Simulation summary

| Formula | Symmetry | Functional | Result |
|---|---|---|---|
| tetragonal CoAuSn$_{4}$ | P4/mmm, No. 123 | GGA-PBEsol | cell volume V 130.9 Å³; number of atoms in the cell 6 |
| hexagonal rhodium diselenide | P6$_{3}$/mmc, No. 194 | PBE+D3(BJ) | volume of the unit cell 117.2 Å³; number of atoms in the cell 6 |